Calculated properties

AuGaAl (P4/nmm) by r²SCAN → CIELAB lightness L* 75, a* 10, CIE b* -7, C* (CIELAB color) 12
Cu3Zn13 (Amm2) by r²SCAN → CIELAB lightness L* 86, a* -1, CIE b* -5, C* (CIELAB color) 5
LaNiAl11 (C2/m) by r²SCAN → CIELAB lightness L* 90, a* 1, CIE b* 2, C* (CIELAB color) 2
ScCo3C (Pm-3m) by r²SCAN → CIELAB lightness L* 75, a* 3, CIE b* 2, C* (CIELAB color) 4
La2Pt2Cu (Immm) by r²SCAN → CIELAB lightness L* 74, a* 3, CIE b* 4, C* (CIELAB color) 4
Pr2Co2SiC (Immm) by r²SCAN → CIELAB lightness L* 77, a* -3, CIE b* 10, C* (CIELAB color) 10
SrPt3In2 (P6/mmm) by r²SCAN → CIELAB lightness L* 85, a* -4, CIE b* 10, C* (CIELAB color) 10
AgZn4Ga (F-43m) by r²SCAN → CIELAB lightness L* 92, a* -2, CIE b* 1, C* (CIELAB color) 2
MgZr2Cu (P4mm) by r²SCAN → CIELAB lightness L* 83, a* 1, CIE b* 2, C* (CIELAB color) 2
LaV2Ge2 (I4/mmm) by r²SCAN → CIELAB lightness L* 76, a* -4, CIE b* 6, C* (CIELAB color) 7
YAu2Al3 (P6/mmm) by r²SCAN → CIELAB lightness L* 81, a* 1, CIE b* -2, C* (CIELAB color) 3
SrPdIn (C2/m) by r²SCAN → CIELAB lightness L* 82, a* 0.00, CIE b* 14, C* (CIELAB color) 14
Y2ScPtGa3Ge2 (Amm2) by r²SCAN → CIELAB lightness L* 77, a* 2, CIE b* -3, C* (CIELAB color) 4
MgRhIr2 (Imma) by r²SCAN → CIELAB lightness L* 89, a* -1, CIE b* 5, C* (CIELAB color) 5
WPt2Ag (P4/mmm) by r²SCAN → CIELAB lightness L* 81, a* 4, CIE b* 2, C* (CIELAB color) 5
Pa2CH2 (P-3m1) by r²SCAN → CIELAB lightness L* 68, a* 3, CIE b* 0.00, C* (CIELAB color) 3
CaLa2Cu (Cmcm) by r²SCAN → CIELAB lightness L* 84, a* -4, CIE b* 9, C* (CIELAB color) 10
Mg2Ag7InSb2 (Cmmm) by r²SCAN → CIELAB lightness L* 81, a* 1, CIE b* 1, C* (CIELAB color) 2
Mg4NiIrIn2 (P-6m2) by r²SCAN → CIELAB lightness L* 79, a* 2, CIE b* 3, C* (CIELAB color) 4
YRhIrGe2 (P4/nmm) by r²SCAN → CIELAB lightness L* 74, a* 0.00, CIE b* 3, C* (CIELAB color) 3
Pt2ZnGa3 (Pmc2_1) by r²SCAN → CIELAB lightness L* 78, a* -1, CIE b* 0.00, C* (CIELAB color) 1
Y3Zn3Al8 (Immm) by r²SCAN → CIELAB lightness L* 82, a* 0.00, CIE b* 0.00, C* (CIELAB color) 0.00
ZnSnBiSb (R3m) by r²SCAN+rVV10 → CIELAB lightness L* 70, a* 0.00, CIE b* -7, C* (CIELAB color) 7
FePd6In (P4/mmm) by r²SCAN → CIELAB lightness L* 85, a* -1, CIE b* 1, C* (CIELAB color) 1
PaPt2Al (P6_3/mmc) by r²SCAN → CIELAB lightness L* 72, a* 2, CIE b* 6
Ni3RhGa4 (R3) by r²SCAN → CIELAB lightness L* 77, a* -2, CIE b* 3, C* (CIELAB color) 3
ScTi2V (P4/mmm) by r²SCAN → CIELAB lightness L* 76, a* 1, CIE b* -1, C* (CIELAB color) 1
Zr2Ni6Ge (P-3m1) by r²SCAN → CIELAB lightness L* 82, a* -2, CIE b* 6, C* (CIELAB color) 6
SrMg2Au2Ge2 (R-3m) by r²SCAN → CIELAB lightness L* 69, a* 0.00, CIE b* 3, C* (CIELAB color) 3
In8Bi (I4/mmm) by r²SCAN → CIELAB lightness L* 95, a* 0.00, CIE b* 0.00, C* (CIELAB color) 0.00
MgAg4Zn8 (Pmm2) by r²SCAN → CIELAB lightness L* 84, a* 6, CIE b* -3, C* (CIELAB color) 6
CuAu6Zn5 (Cmmm) by r²SCAN → CIELAB lightness L* 85, a* 12, CIE b* 7, C* (CIELAB color) 14